Calculations on orthorhombic AuAgRhSc (space group Pmmm) with GGA-PBEsol yield a bulk modulus B of 160 GPa.
With r²SCAN, we obtain for orthorhombic Ni₅Mn₃ (space group Cmmm) a Δa/a (%) per 1% ΔV/V of 0.26, a per cent change in b-axis length for a unit-cell volume change of 1 per cent of 0.37 and a percent c-axis strain at 1% volumetric strain of 0.37.
With r²SCAN, we obtain for Sc8Co2Sn (space group C2/m) a main component Vzz of the EFG tensor at Co of 5.08 ×10²¹ V/m², a (Vxx − Vyy)/Vzz at the Co site of 0.51, a magnitude of the Co quadrupole coupling constant of 51.6 MHz, a highest ν_NQR(Co) of 10.8 MHz, a main component Vzz of the EFG tensor at Sn of 6.31 ×10²¹ V/m² and a (Vxx − Vyy)/Vzz at the Sn site of 0.31.
Calculations on tetragonal CuIrTi₄ (space group P4/mmm) with r²SCAN yield a single-crystal elastic constant C11 of 280 GPa, a single-crystal elastic constant C12 of 94.9 GPa, a single-crystal elastic constant C13 of 124 GPa, a single-crystal elastic constant C33 of 191 GPa, a single-crystal elastic constant C44 of 100 GPa and a single-crystal elastic constant C66 of 68.5 GPa.
Calculations on a Se vacancy defect (Va(Se)) in sulvanite-type VCu₃Se₄ (optimal growth conditions for forming the defect) with r²SCAN with HSE06 band edges (remark: further charges may be stable) yield a formation energy for EF in the middle of the band gap of 2.64 eV.
Calculations on hexagonal MnTi₆P₂ (space group P-62m) with PET-OMat-S (machine-learned potential) yield a lowest optical phonon frequency at Γ (imaginary shown as negative) of 119.5 cm⁻¹.
With HSE, we obtain for monoclinic Na₂CrO₄·4H₂O (space group P2₁/c) a theoretical Eg (direct) of 4.75 eV and a theoretical SOC-corrected band gap of 4.73 eV.
With r²SCAN+SOC, we obtain for hexagonal Ni (space group P6₃/mmc) a net spin magnetization of 0.77 T. When Ni (Fm-3m) is measured, the saturation magnetisation is 0.641 T (0 K).
With r²SCAN, we obtain for hexagonal Ti₄GePN₂ (space group P-6m2) a resistivity × MFP, worst axis of 30.8 ×10⁻¹⁶ Ω m².
With r²SCAN, we obtain for tetragonal GaMnGe (space group P4/nmm) (shear strain of +0.75% between the [110] and [001] directions) a theoretical bandgap of 0.0 eV.
Calculations on rhombohedral CsRb₂Cu₃As₂O₈(01-15) surface (space group R-3m) with r²SCAN (remark: may be polar) yield a surface energy per unit area of 0.5 J/m^2.
With r²SCAN, we obtain for trigonal TiSc₂N₃ (space group P-3m1) a theoretical density of 4.68 g/cc, a decomposition energy ΔEd (compound minus competing phases) of 1 meV/atom, an atomization energy per atom of 6.61 eV atom⁻¹ and a N(EF) of 0.22 per eV per atom.